DFT results

compound  symmetry  method  result
Rb3NaCo2Cl8  P-3m1  r2SCAN+U+rVV10  splitting between the top valence band and the next same-spin band 0.00 eV
La2MoO5  P4/m  r2SCAN+U  splitting between the top valence band and the next same-spin band 0.00 eV
Cs2LiMoCl6  R-3m  r2SCAN+U+rVV10  splitting between the top valence band and the next same-spin band 0.00 eV
GeWF6  R-3  r2SCAN+U  splitting between the top valence band and the next same-spin band 0.03 eV
Tl2NpPuS4  P2/m  r2SCAN+rVV10  splitting between the top valence band and the next same-spin band 0.29 eV
Cr3Al  Immm  r2SCAN  splitting between the top valence band and the next same-spin band 0.34 eV
Cs2MnICl6  I4/mmm  r2SCAN+U+rVV10  splitting between the top valence band and the next same-spin band 0.00 eV
C4N5S3  P-1  r2SCAN+rVV10  splitting between the top valence band and the next same-spin band 0.02 eV
YPdTeO6  P-31c  r2SCAN  splitting between the top valence band and the next same-spin band 1.18 eV
blödite-type Na2Co(SO4)2·4H2O  -  r2SCAN+U  splitting between the top valence band and the next same-spin band 0.00 eV; absolute energy difference between the majority- and minority-spin VBMs 0.24 eV
RaMnS3  P63/mmc  r2SCAN  splitting between the top valence band and the next same-spin band 0.19 eV
NaLi3CrSbO6  C2  r2SCAN+U  splitting between the top valence band and the next same-spin band 0.06 eV
Bi5CoFe4O15  P1  r2SCAN+U  splitting between the top valence band and the next same-spin band 0.00 eV
Sr2AcUO6  P21/c  r2SCAN+U  splitting between the top valence band and the next same-spin band 0.00 eV; absolute energy difference between the majority- and minority-spin VBMs 1.25 eV
Na2Sc2RuO6  C2/m  r2SCAN  splitting between the top valence band and the next same-spin band 0.55 eV
CoF3  C222  r2SCAN+U  splitting between the top valence band and the next same-spin band 0.06 eV
SrLaVO4  I4mm  r2SCAN+U  splitting between the top valence band and the next same-spin band 0.00 eV
CuMg9O10  C2/m  r2SCAN  splitting between the top valence band and the next same-spin band 0.50 eV
BaCo(AsO4)2  R-3  r2SCAN+U  splitting between the top valence band and the next same-spin band 0.00 eV
LaGdCu2O2Se2  P4mm  r2SCAN  splitting between the top valence band and the next same-spin band 0.00 eV
BiCrHfO6  P42nm  r2SCAN+U  splitting between the top valence band and the next same-spin band 0.00 eV
ZnFeSiO4  Cmcm  r2SCAN+U  splitting between the top valence band and the next same-spin band 1.18 eV
Au3Sb2F18  P21/c  r2SCAN+rVV10  splitting between the top valence band and the next same-spin band 0.51 eV
NaLa2WO6  P21/c  r2SCAN+U  splitting between the top valence band and the next same-spin band 2.35 eV